Simulation summary

Formula & Symmetry & System & Theory & Remark & Result & experimental value \\
\hline
a-Al$_{21.9}$B$_{10.7}$Na$_{4.9}$Si$_{3.7}$O$_{58.8}$ & - & - & r2SCAN+rVV10 & a learned potential made the glass & constant-volume specific heat (harmonic approximation, 500 K) 1.07 J/(g K); constant-volume specific heat (harmonic approximation, 600 K) 1.13 J/(g K) & - \\
CoTi$_{2}$O$_{2}$(PO$_{4}$)$_{2}$ & P2$_{1}$/c, no. 14 & - & r2SCAN+U & - & B/G ratio 1.84; longitudinal acoustic velocity 7.09 km/s; S-wave velocity V$_{S}$ 3.98 km/s; Debye sound velocity v$_{D}$ 4.43 km/s; θ$_{Debye}$ 583 K; amorphous limit of the lattice thermal conductivity 1.6 W m-1 K-1 & - \\
La2Ce3YN6 & C2/m & - & r2SCAN & - & avg. Bader charge (La) 1.70 e; avg. Bader charge (Ce) 1.83 e; avg. Bader charge (Y) 1.92 e; avg. Bader charge (N) -1.80 e & - \\
AlV$_{4}$Te$_{8}$ (aluminum vanadium telluride) & F-43m, no. 216 & - & r2SCAN+rVV10 & - & effective density of states in the valence band at 300 K 3.5e+19 per cm³; separation of the two highest valence bands in the VBM spin channel 0.00 eV; E$_{VBM}$ − E$_{VBM}$(opposite spin) 0.04 eV & - \\
monoclinic InVO$_{4}$ & C2/m, no. 12 & - & r2SCAN & - & energy above the convex hull 24 meV atom⁻¹; atomisation energy per atom 5.33 eV atom⁻¹; ρ$_{calc}$ 4.60 g/cc & InVO4 (phase not stated): density = 4.61 g/cm³ (crystalline phase) \\
CdZnGe$_{2}$O$_{6}$(001) slab & C2/c, no. 15 & 5.3 Å film & r2SCAN & - & average nearest-neighbour interatomic distance 1.830 angstrom; height difference between the highest and lowest nuclei in the film 4.422 angstrom; shortest interatomic distance 1.695 angstrom & - \\
Sr4Bi2O9 & P21/c & Bi vacancy, site 2b at 0.5 0 0, in equilibrium with the phases into which the crystal would decompose & r2SCAN with HSE06 band edges & further charges may be stable & defect formation energy at mid-gap 5.17 eV & - \\
Y$_{6}$WO$_{12}$ (yttrium tungsten oxide) & R-3, no. 148 & (11-20) surface plane, outermost layer Y, subsurface O & r2SCAN & - & surface energy per unit area 1.3 J/m^2 & - \\
Sr3In2Ge2 & Immm & - & r2SCAN & - & Drude plasma frequency 2.41 eV; √⟨v_F²⟩ 5.16 ×10⁵ m/s; λ × ρ$_{0}$ 44.6 ×10⁻¹⁶ Ω m²; ω$_{p}$,min 0.90 eV; ħω_p (max) 3.00 eV; ρλ product along the best axis 25.6 ×10⁻¹⁶ Ω m² & - \\
SrZnOS & P63mc & at 300 K & r2SCAN & - & frequency below which phonons contribute 50% of κ$_{L}$ in 100 nm grains 79 cm-1; frequency below which phonons contribute 90% of κ$_{L}$ in 100 nm grains 184 cm-1 & - \\
CdAl4Sb4S & R3m & F on S's site & r2SCAN+rVV10 with HSE06 band edges & - & E(1+/1-) - E$_{VBM}$ 0.79 eV; E$_{CBM}$ - E(1+/1-) 0.55 eV & - \\
Y-Mg compound YMg$_{5}$ & P4/mmm, no. 123 & - & r2SCAN & - & logarithmic volume derivative of the magnetic moment 1.66; bulk modulus under hydrostatic loading 40.6 GPa & - \\